beta-SnS (space group Cmcm)
functional: DFT (LDA)
conventional cell volume: 181.5 Å³
number of atoms in the cell: 8

Ta3Ir5 (space group Amm2)
functional: DFT-PBEsol
conventional cell volume (16 atoms): 242.6 Å³

HfGeO4 (space group I41/a)
functional: r2SCAN+SOC
conventional cell volume: 247.7 Å³
number of atoms in the cell: 24

GdCo2Ni3 (space group P6/mmm)
functional: DFT-r2SCAN
conventional cell volume (Z = 1): 81.06 Å³

Mn2SiO4 (space group Pnma)
functional: HSE06+D3
remark: D3 may have made this false
conventional cell volume: 318.1 Å³
number of formula units Z: 4

GaLaSi (space group Pmmm)
functional: MACE-MPA-0 (machine-learned potential)
conventional cell volume: 134.9 Å³
number of formula units Z: 2

BiCu2Ca2As (space group P-6m2)
functional: DFT-PBEsol
conventional cell volume (Z = 1): 130.4 Å³

MgSr (space group Pm-3m)
functional: PBEsol+D3(BJ)
conventional cell volume (2 atoms): 66.62 Å³

ZnPb2F6 (space group Cmce)
functional: DFT-r2SCAN
conventional cell volume: 491.8 Å³
number of atoms in the cell: 36
volume per atom: 13.66 Å³

Ga2S3 (space group R-3c)
functional: DFT-HSE06
conventional cell volume (hexagonal axes): 542.7 Å³
number of atoms in the cell: 30

PtCo3Rh (space group R3m)
functional: MACE-MPA-0 (machine-learned potential)
conventional cell volume (hexagonal axes): 194.1 Å³
number of atoms in the cell: 15
volume per atom: 12.94 Å³

MgSe (space group R3m)
functional: SCAN+rVV10
conventional cell volume (hexagonal axes): 466.2 Å³
number of atoms in the cell: 18

V2SrO5 (space group Cccm)
functional: r2SCAN+U
conventional cell volume: 994.6 Å³
number of atoms in the cell: 64

hcp Cd
functional: PET-OMAD-S (machine-learned potential)
conventional cell volume: 41.92 Å³
number of atoms in the cell: 2
volume per atom: 20.96 Å³

ordered AcAs0.25P0.75 (space group Pm-3m)
functional: r2SCAN+rVV10
conventional cell volume (8 atoms): 252.7 Å³

Mo6Nb (space group Fmmm)
functional: DFT-PBEsol
conventional cell volume (28 atoms): 436.8 Å³
volume per atom: 15.60 Å³

SnNa2O3 (space group C2/c)
functional: DFT-HSE06
conventional cell volume: 578.9 Å³
number of formula units Z: 8

Sn2HfSiO8 (space group Pmmn)
functional: DFT-PBEsol
conventional cell volume (Z = 2): 266.7 Å³
volume per atom: 11.11 Å³

BaGe4O9 (space group Pnc2)
functional: DFT-r2SCAN
conventional cell volume (28 atoms): 378.8 Å³
volume per atom: 13.53 Å³

Zr2Pb2N3I3 (space group Pmm2)
functional: DFT-PBE
conventional cell volume (Z = 1): 283.4 Å³

PuNiRbSe3 (space group P21/m)
functional: r2SCAN+rVV10
conventional cell volume (Z = 2): 344.8 Å³
volume per atom: 28.73 Å³

Cd2STe (space group R3m)
functional: DFT-PBEsol
conventional cell volume (hexagonal axes, 12 atoms): 350.5 Å³

PbAlTa4 (space group I422)
functional: DFT-HSE06
conventional cell volume: 223.2 Å³
number of formula units Z: 2
volume per atom: 18.60 Å³

SnY4SiS2 (space group I-4m2)
functional: DFT-HSE06
conventional cell volume: 392.0 Å³
number of atoms in the cell: 16